Task: estimate the LDA result for InCaSe₂ [P4/mmm].
Answer: cell volume V 96.76 Å³ and number of formula units Z 1

Task: estimate the PBEsol result for rock salt zirconium monoboride.
Answer: cell volume V 114.9 Å³ and number of atoms in the cell 8

Q: What does vdW-DF3-opt2 give for V₂GeC MAX phase?
A: The cell volume V (8 atoms) is 93.76 Å³.

Task: estimate the r2SCAN result for ScMoSnN [P-6m2].
Answer: cell volume V (Z = 2) 124.2 Å³

Task: estimate the rev-vdW-DF2 result for neodymium tritelluride [Cmcm].
Answer: cell volume V (Z = 4) 494.9 Å³

Q: What does LC-ωPBE give for zinc blende beryllium telluride?
A: The cell volume V is 174.0 Å³ and the number of atoms in the cell is 8.

Task: estimate the PBE result for Ag₃KSe₂ [C2/m].
Answer: cell volume V (Z = 4) 597.5 Å³

Task: estimate the r2SCAN+D3(BJ)-ATM result for Sn₃Ag₂Ba [P6/mmm].
Answer: cell volume V (Z = 1) 159.6 Å³